Calculated properties

compound & space group & functional & result \\
\hline
LiPt2In & Fm-3m & r2SCAN meta-GGA & volume of the unit cell (16 atoms) 248.3 Å³ \\
Zn5Ca & P6/mmm, #191 & rSCAN & volume of the unit cell (6 atoms) 101.6 Å³; volume per atom 16.93 Å³ \\
BeMn4Se5 & I-4 & r2SCAN+rVV10 & unit-cell volume 457.0 Å³; number of formula units Z 2; volume per atom 22.85 Å³ \\
Li2RbBr2Cl & Imm2, #44 & PET-OMAD-S+D3(BJ) (machine-learned potential) & conventional cell volume (Z = 2) 285.4 Å³ \\
hexagonal yttrium(III) oxide & P-3m1, #164 & MACE-MPA-0+D3(BJ) (machine-learned potential) & unit cell volume (5 atoms) 67.90 Å³ \\
Cs2RbNi3H9 & R-3m & HSE06 hybrid DFT & unit cell volume (hexagonal axes) 593.3 Å³; number of formula units Z 3; volume per atom 13.19 Å³ \\
Nb2AlKO6 & I-42m, #121 & SevenNet-0 (machine-learned potential) & unit-cell volume 242.1 Å³; number of formula units Z 2 \\
TcReLaKO6 & P2_1/m, #11 & HSE06 hybrid DFT & unit cell volume (20 atoms) 247.8 Å³ \\